With r²SCAN+U+rVV10, we obtain for MnSnVO6 (P2_1/c) a unit-cell volume (36 atoms) of 386.3 Å³. With r2SCAN, we obtain for TiC (P6_3/mmc) a unit-cell volume (Z = 2) of 43.04 Å³ and a volume per atom of 10.76 Å³. Calculations on ZnCd2C3N6 (C2/m) with r2SCAN yield a unit-cell volume (24 atoms) of 294.8 Å³. With PBEsol, we obtain for Pd2Cu3In (P-62m) a unit-cell volume (Z = 1) of 84.48 Å³ and a volume per atom of 14.08 Å³. Calculations on C15 LaNi2 with AM05 yield a unit-cell volume of 377.8 Å³, a number of atoms in the cell of 24 and a volume per atom of 15.74 Å³. Calculations on ZrBi (P2_13) with r2SCAN yield a unit-cell volume (8 atoms) of 196.4 Å³ and a volume per atom of 24.55 Å³. With r2SCAN, we obtain for RhIrCu2 (R-3m) a unit-cell volume (hexagonal axes, Z = 6) of 311.0 Å³. Calculations on ThTe (Pm-3m) with r²SCAN+rVV10 yield a unit-cell volume of 56.86 Å³ and a number of formula units Z of 1. Calculations on MoSi2-type OsAl2 with r²SCAN0 yield a unit-cell volume (6 atoms) of 81.42 Å³. With PBE, we obtain for ordered In0.5Ga0.5As (P3m1) a unit-cell volume of 106.8 Å³, a number of atoms in the cell of 4 and a volume per atom of 26.70 Å³. With HSE06+D3, we obtain for W3S2Se2Te2 (P3m1) a unit-cell volume (Z = 1) of 192.0 Å³. With MACE-MPA-0 (machine-learned potential), we obtain for HfTiAg (P4/nmm) a unit-cell volume (Z = 2) of 113.8 Å³.